Simulation summary

CoAg8O (No. 129) was studied in DFT (r2SCAN), where its cell volume V equals 316.4 Å³ and its number of atoms in the cell equals 20.
Al2AsSb (No. 156) was studied in DFT (r2SCAN), where its cell volume (12 atoms) equals 313.0 Å³ and its volume per atom equals 26.08 Å³.
Within DFT (PBEsol), Mg2LaZnP3 (No. 194) is found to have a unit cell volume (Z = 2) of 311.1 Å³.
Within GAM, Zr3ZnP (No. 63) (remark: doubtful: it relaxed to a cell whose proportions differ from the given one's by over 8%) is found to have a cell volume (20 atoms) of 400.0 Å³.
Within DFT (r2SCAN), ZnZrSe3 (P-3m1) is found to have a unit cell volume of 258.8 Å³, a number of atoms in the cell of 10 and a volume per atom of 25.88 Å³.
Within DFT (PBEsol), K2SnSe3 (P-1) is found to have a conventional cell volume of 393.4 Å³, a number of formula units Z of 2 and a volume per atom of 32.78 Å³.
Within DFT (r2SCAN), YNiIn (No. 62) is found to have a unit cell volume (12 atoms) of 241.3 Å³.
MgInBr3 (Pnma) was studied in r2SCAN+rVV10, where its unit cell volume equals 562.4 Å³, its number of atoms in the cell equals 20 and its volume per atom equals 28.12 Å³.
Within PET-MAD-S 1.6 (machine-learned potential), NbP (No. 187) is found to have a unit cell volume of 31.93 Å³, a number of atoms in the cell of 2 and a volume per atom of 15.97 Å³.
Within r2SCAN+rVV10, AlTa2CS2 (No. 194) is found to have a unit cell volume (12 atoms) of 174.5 Å³.
In5Ga2Sb3As4 (No. 160) was studied in DFT (r2SCAN), where its unit cell volume (hexagonal axes) equals 1244 Å³, its number of formula units Z equals 3 and its volume per atom equals 29.62 Å³.
Mg2BeP2 (No. 156) was studied in LAK, where its cell volume V equals 87.85 Å³, its number of formula units Z equals 1 and its volume per atom equals 17.57 Å³.
ScNbMoGa (No. 35) was studied in r2SCAN+SOC, where its conventional cell volume (8 atoms) equals 140.7 Å³.
Within DFT (r2SCAN), LaCo4Ge6 (I-42m) is found to have a volume of the unit cell (Z = 2) of 342.3 Å³.
Within DFT (r2SCAN), PdGe64 (No. 166) is found to have a volume of the unit cell (hexagonal axes) of 4436 Å³ and a number of atoms in the cell of 195.
Within CHGNet 0.3.0 (machine-learned potential), rutile NbO2 is found to have a unit-cell volume of 73.48 Å³, a number of formula units Z of 2 and a volume per atom of 12.25 Å³.